Simulation summary

## RuCo<sub>4</sub>Al<sub>5</sub> intermetallic [Cmmm], -0.8% biaxial strain parallel to (001)
DFT (LDA) results
average DOS within approximately ±0.2 eV of the Fermi level: 0.317 states/eV per atom

## Ca4Cu3Zn [Pmm2]
AM05 results
average DOS within approximately ±0.2 eV of the Fermi level: 0.591 states/eV per atom